DFT results

Within DFT (r2SCAN), PdCu3K4F12 (Im-3m) is found to have a ΔE_hull of 17 meV atom⁻¹, a cohesive energy (E_coh) of 3.79 eV/atom, a DOS at the Fermi level of 0.16 per eV per atom, a bare Sommerfeld coefficient of 7.6 mJ/(mol K²) and a mass density of 4.19 g/cc. ZrTi (P4/mmm) was studied in DFT (PBEsol), where its mean linear thermal expansivity at 300 K equals 7.875 10⁻⁶/K, its Grüneisen parameter at 300 K equals 1.137, its heat capacity at 300 K under constant pressure equals 50.76 J/(mol K) and its entropy at 298.15 K equals 79.36 J/(mol K).